Calculated properties

crystal	symmetry	theory	wire-grid extinction ratio at 193 nm [dB]	wire-grid transmittance at 193 nm [%]
SSc2Si	Cmcm	Meep, on r²SCAN	26.2	28